Calculations on rhombohedral Bi₄Se₂S (space group No. 166) (pressure: 4.5 GPa) with HISS yield an electronic DOS in a window of about ±0.2 eV centered on the Fermi energy of 0.054 states/eV per atom.
With r2SCAN, we obtain for tetragonal La₅Cu₄GaAl₁₅ (space group No. 107) a ρλ product along the least favorable axis of 92.7 ×10⁻¹⁶ Ω m².